- cubic Y2O3 in Ia-3, no. 206, Ge incorporated on the Y sublattice next to Zr incorporated on the Y sublattice: HSE binding energy Eb for (Ge_Y-Zr_Y)^+2 formed from Ge_Y^+1 + Zr_Y^+1 (positive if bound) -0.08 eV, binding energy Eb for (Ge_Y-Zr_Y)^0 formed from Ge_Y^-1 + Zr_Y^+1 (positive if bound) 0.60 eV, binding energy Eb for (Ge_Y-Zr_Y)^-1 formed from Ge_Y^-1 + Zr_Y^0 (positive if bound) 0.90 eV
- YPSe2S2 in P-1, no. 2: r²SCAN+rVV10 mean Bader effective charge QB of Y 2.00 e, mean Bader effective charge QB of P 0.97 e, mean Bader effective charge QB of Se -0.57 e, mean Bader effective charge QB of S -0.91 e
- NaAu3HfTe4 in P-43m, no. 215: MS2 ΔHf -0.4 eV atom⁻¹
- MgNiRhO4 in Imma, no. 74: r²SCAN+U Ni 3d orbital occupancy per atom 8.2, occupied Ni 3d band centre relative to EF -3.23 eV, Rh 4d orbital occupancy per atom 7.0, occupied Rh 4d band centre relative to EF -3.04 eV, O 2p orbital occupancy per atom 5.1, occupied O 2p band centre relative to EF -3.99 eV
- CrOCl in Pmmn, no. 59: r²SCAN + spin-orbit coupling spin magnetization 0.74 T
- TaGe2 in P6222: r²SCAN ΔHf -0.2 eV atom⁻¹
- euclase (BeAlSiO4(OH)): r²SCAN convex hull distance ΔE_hull 0.0 meV atom⁻¹, cohesive energy 5.97 eV atom⁻¹, density 3.09 g/cm3 [observed: density 3.04 g/cm³ (euclase, mineral specific gravity)]
- Ga3Al2P3S3 in Pmm2, no. 25, N incorporated on the S sublattice, site 2h at 0.5 0.34 0.73: r²SCAN with HSE06 band edges (remark: further charges may be stable) unpaired-spin count for q = 0 1, unpaired-spin count for q = -1 0.00
- La3ZnO in Imma, no. 74: r²SCAN+rVV10 density 6.66 g/cm3, E_compound − E_competing phases 14 meV atom⁻¹, cohesive energy 4.82 eV atom⁻¹, density of states at the Fermi level 0.62 per eV per atom
- Ca5Si2N6 in C2/m, no. 12, Li incorporated on the Ca sublattice, site 4h at 0 0.24 0.5: r²SCAN with HSE06 band edges (remark: further charges may be stable) zero-phonon line (ZPL) for electron capture at q = 0 3.17 eV, E_rel (e⁻ capture at q = 0) 0.68 eV, average phonon energy for electron capture in charge state 0 64 meV, lower bound on the Huang–Rhys factor S for electron capture in charge state 0 10.5, classical nonradiative multiphonon (NMP) barrier for electron capture in charge state 0 2.28 eV, emission maximum assuming radiative electron capture by a center of charge 0 2.49 eV
- MgMo4Ir5 in P4/mmm: r²SCAN NN Mo–Ir separation 2.67 Å, NN Mg–Ir separation 2.76 Å
- Rb3AgSe2 in R-3c, no. 167: r²SCAN+rVV10 EFG tensor eigenvalue Vzz for Rb 3.25 ×10²¹ V/m², rubidium electric field gradient (EFG) asymmetry parameter 0.60, magnitude of CQ(Rb) 10.5 MHz, highest NQR transition frequency for Rb 5.55 MHz, EFG tensor eigenvalue Vzz for Ag -23.4 ×10²¹ V/m², silver electric field gradient (EFG) asymmetry parameter 0.00
- W2RuNi in Pmm2: r²SCAN calculated electronic band gap 0.0 eV
- K(IF5)2(HF2) in I4/mcm: r²SCAN (remark: has imaginary modes; without LO-TO splitting) ω_max(Γ) 1351 cm-1
- distorted infinite-layer CaFeO2, double counting: following, bands: pbesol, kelvin: 600: PBEsol+DMFT at 600 K with no U on the anions magnetic-ion share of the DMFT DOS at the gap edge where that share is smaller (0 if gapless or if a wide band sets the gap) 67 %
- Sc3Ir4Zn in P4/mmm, no. 123: r²SCAN Sc 3d PDOS at EF (states/eV/Sc atom) 0.20, Ir 5d PDOS at EF (states/eV/Ir atom) 0.20, Zn 3d PDOS at EF (states/eV/Zn atom) 0.010